RbNb4O6 [P4/mmm]
functional: r2SCAN
E_above_hull: 0.0 meV atom⁻¹
atomization energy per atom: 6.42 eV atom⁻¹
N(EF): 0.27 per eV per atom
unenhanced Sommerfeld coefficient γ: 6.9 mJ/(mol K²)
theoretical density: 6.38 g/cm3

MnCo5Ga2 [I4/mmm]
functional: r2SCAN
E_above_hull: 28 meV atom⁻¹
atomization energy per atom: 4.21 eV atom⁻¹
N(EF): 0.27 per eV per atom
unenhanced Sommerfeld coefficient γ: 5.04 mJ/(mol K²)
theoretical density: 8.74 g/cm3

MgPd12Pt3 [P4/mmm]
functional: r2SCAN
E_above_hull: 26 meV atom⁻¹
atomization energy per atom: 4.38 eV atom⁻¹
N(EF): 1.43 per eV per atom
unenhanced Sommerfeld coefficient γ: 54.1 mJ/(mol K²)
theoretical density: 13.02 g/cm3
spin-orbit-corrected formation energy per atom: -0.140 eV atom⁻¹

olivine-type Yb2ZnS4
functional: r2SCAN
E_above_hull: 63 meV atom⁻¹
atomization energy per atom: 4.18 eV atom⁻¹
N(EF): 0.30 per eV per atom
unenhanced Sommerfeld coefficient γ: 4.90 mJ/(mol K²)
theoretical density: 5.51 g/cm3
spin-orbit-corrected formation energy per atom: -1.736 eV atom⁻¹

a-Ga16Ge50S34
functional: r2SCAN+rVV10
remark: a learned potential made the glass
S_vib at T = 300 K: 3.88 k_B per atom
E_ZPE: 35.9 meV atom⁻¹

CsNiAs [P-1]
functional: PBEsol+DMFT
Sommerfeld parameter γ: 7.173 mJ/(mol K²)

CaLa8S12 [Cc]
functional: r2SCAN
E_above_hull: 24 meV atom⁻¹
atomization energy per atom: 5.76 eV atom⁻¹
N(EF): 0.69 per eV per atom
unenhanced Sommerfeld coefficient γ: 34.0 mJ/(mol K²)
theoretical density: 5.09 g/cm3

Hf4NiSi [I422]
functional: PBEsol+DMFT
Sommerfeld parameter γ: 16.200 mJ/(mol K²)

Pd3CdH [Pm-3m], element: H
functional: r2SCAN, harmonic, at constant volume
harmonic heat capacity at 298 K by r2SCAN: 116.0 J/(mol K)

MgInGaTe4 [I-4]
functional: r2SCAN+rVV10
heat capacity at 50 K and constant volume: 78.4 J/(mol K)
heat capacity at 100 K and constant volume: 128.1 J/(mol K)
heat capacity at 200 K and constant volume: 159.6 J/(mol K)
heat capacity at 298 K and constant volume: 167.3 J/(mol K)
heat capacity at 600 K and constant volume: 172.9 J/(mol K)
heat capacity at 1000 K and constant volume: 173.6 J/(mol K)

Nb4AuC2 [Cmcm]
functional: r2SCAN
E_above_hull: 31 meV atom⁻¹
atomization energy per atom: 6.83 eV atom⁻¹
N(EF): 0.41 per eV per atom
unenhanced Sommerfeld coefficient γ: 6.79 mJ/(mol K²)
theoretical density: 9.70 g/cm3
spin-orbit-corrected formation energy per atom: -0.506 eV atom⁻¹

Ba3Pt7Sn2 [R-3m]
functional: r2SCAN
E_above_hull: 75 meV atom⁻¹
atomization energy per atom: 5.11 eV atom⁻¹
N(EF): 0.36 per eV per atom
unenhanced Sommerfeld coefficient γ: 10.2 mJ/(mol K²)
theoretical density: 12.76 g/cm3
spin-orbit-corrected formation energy per atom: -0.705 eV atom⁻¹

In2GeS4 [Pnma]
functional: r2SCAN
lattice vibrational entropy at 50 K: 30.1 J/(mol K)
lattice vibrational entropy at 100 K: 81.9 J/(mol K)
lattice vibrational entropy at 200 K: 169.4 J/(mol K)
lattice vibrational entropy at 298 K: 231.7 J/(mol K)
lattice vibrational entropy at 600 K: 348.6 J/(mol K)
lattice vibrational entropy at 1000 K: 436.8 J/(mol K)

a-As11Se30Te59
functional: r2SCAN+rVV10
remark: a learned potential made the glass
S_vib at T = 300 K: 5.86 k_B per atom
E_ZPE: 19.4 meV atom⁻¹

FeZn2Ga [I4/mmm]
functional: r2SCAN
E_above_hull: 64 meV atom⁻¹
atomization energy per atom: 2.61 eV atom⁻¹
N(EF): 0.34 per eV per atom
unenhanced Sommerfeld coefficient γ: 3.16 mJ/(mol K²)
theoretical density: 8.02 g/cm3

Ta2NbCo9 [R-3m]
functional: PBEsol+DMFT
Sommerfeld parameter γ: 32.53 mJ/(mol K²)

Y6Mg23C [Fm-3m]
functional: r2SCAN
E_above_hull: 0.0 meV atom⁻¹
atomization energy per atom: 2.51 eV atom⁻¹
N(EF): 0.57 per eV per atom
unenhanced Sommerfeld coefficient γ: 40.5 mJ/(mol K²)
theoretical density: 2.57 g/cm3

Cr4GeTe8 [F-43m]
functional: r2SCAN+rVV10
lattice vibrational entropy at 50 K: 77 J/(mol K)
lattice vibrational entropy at 100 K: 203 J/(mol K)
lattice vibrational entropy at 200 K: 389 J/(mol K)
lattice vibrational entropy at 298 K: 510 J/(mol K)
lattice vibrational entropy at 600 K: 732 J/(mol K)
lattice vibrational entropy at 1000 K: 896 J/(mol K)

Ba4AgAsI2 [P2/m]
functional: r2SCAN+rVV10
E_above_hull: 65 meV atom⁻¹
atomization energy per atom: 3.54 eV atom⁻¹
N(EF): 0.47 per eV per atom
unenhanced Sommerfeld coefficient γ: 8.96 mJ/(mol K²)
theoretical density: 4.95 g/cm3
spin-orbit-corrected formation energy per atom: -1.278 eV atom⁻¹

MoIr [P4/mmm]
functional: PBEsol+DMFT
Sommerfeld parameter γ: 2.586 mJ/(mol K²)

bismuth indate (BiInO3) [Pnma]
functional: r2SCAN
lattice vibrational entropy at 50 K: 14.0 J/(mol K)
lattice vibrational entropy at 100 K: 41.0 J/(mol K)
lattice vibrational entropy at 200 K: 91.0 J/(mol K)
lattice vibrational entropy at 298 K: 130.0 J/(mol K)
lattice vibrational entropy at 600 K: 209.5 J/(mol K)
lattice vibrational entropy at 1000 K: 271.5 J/(mol K)

Ag5AuTe4 [C2/m]
functional: r2SCAN+rVV10
E_above_hull: 72 meV atom⁻¹
atomization energy per atom: 2.98 eV atom⁻¹
N(EF): 0.31 per eV per atom
unenhanced Sommerfeld coefficient γ: 7.3 mJ/(mol K²)
theoretical density: 8.00 g/cm3
spin-orbit-corrected formation energy per atom: -0.003 eV atom⁻¹

ScCu2Co [P4/mmm]
functional: PBEsol+DMFT
Sommerfeld parameter γ: 1.856 mJ/(mol K²)

CoPdTeO6 [P-31c]
functional: r2SCAN+U
heat capacity at 50 K and constant volume: 18.0 J/(mol K)
heat capacity at 100 K and constant volume: 57.6 J/(mol K)
heat capacity at 200 K and constant volume: 122.4 J/(mol K)
heat capacity at 298 K and constant volume: 162.0 J/(mol K)
heat capacity at 600 K and constant volume: 205.2 J/(mol K)
heat capacity at 1000 K and constant volume: 216.9 J/(mol K)

B2 ruthenium aluminide (RuAl) [Pm-3m]
functional: PBEsol
directionally averaged linear coefficient of thermal expansion (CTE) at 300 K: 7.903 ×10⁻⁶ K⁻¹
average Grüneisen parameter at 300 K: 1.835
molar heat capacity at constant pressure and 300 K: 45.88 J/(mol K)
entropy at 298.15 K: 50.58 J/(mol K)

Mg2ZrAg [P4/mmm]
functional: r2SCAN
E_above_hull: 51 meV atom⁻¹
atomization energy per atom: 3.06 eV atom⁻¹
N(EF): 0.48 per eV per atom
unenhanced Sommerfeld coefficient γ: 4.52 mJ/(mol K²)
theoretical density: 5.07 g/cm3

HfCu4Al [F-43m]
functional: r2SCAN
E_above_hull: 73 meV atom⁻¹
atomization energy per atom: 4.45 eV atom⁻¹
N(EF): 0.43 per eV per atom
unenhanced Sommerfeld coefficient γ: 6.12 mJ/(mol K²)
theoretical density: 9.37 g/cm3
spin-orbit-corrected formation energy per atom: -0.197 eV atom⁻¹

PrCo2Ga [P2/m]
functional: r2SCAN
E_above_hull: 236 meV atom⁻¹
N(EF): 0.44 per eV per atom
unenhanced Sommerfeld coefficient γ: 4.12 mJ/(mol K²)
theoretical density: 7.67 g/cm3
net magnetic moment excluding 4f moments: 0.97 μB per formula unit

trirutile-type nickel antimonate (NiSb2O6)
functional: r2SCAN+U
lattice vibrational entropy at 50 K: 5.4 J/(mol K)
lattice vibrational entropy at 100 K: 28.8 J/(mol K)
lattice vibrational entropy at 200 K: 90.0 J/(mol K)
lattice vibrational entropy at 298 K: 147.6 J/(mol K)
lattice vibrational entropy at 600 K: 278.1 J/(mol K)
lattice vibrational entropy at 1000 K: 386.1 J/(mol K)

La6SiP2S3 [C2/m]
functional: r2SCAN+rVV10
E_above_hull: 15 meV atom⁻¹
atomization energy per atom: 5.88 eV atom⁻¹
N(EF): 0.32 per eV per atom
unenhanced Sommerfeld coefficient γ: 9.0 mJ/(mol K²)
theoretical density: 5.23 g/cm3

Ca2Pt4InSb3 [P-4m2]
functional: r2SCAN
E_above_hull: 85 meV atom⁻¹
atomization energy per atom: 4.49 eV atom⁻¹
N(EF): 0.48 per eV per atom
unenhanced Sommerfeld coefficient γ: 11.3 mJ/(mol K²)
theoretical density: 9.98 g/cm3
spin-orbit-corrected formation energy per atom: -0.768 eV atom⁻¹

Y6Ru5Cu [Immm]
functional: r2SCAN
E_above_hull: 14 meV atom⁻¹
atomization energy per atom: 5.32 eV atom⁻¹
N(EF): 0.53 per eV per atom
unenhanced Sommerfeld coefficient γ: 15.0 mJ/(mol K²)
theoretical density: 7.74 g/cm3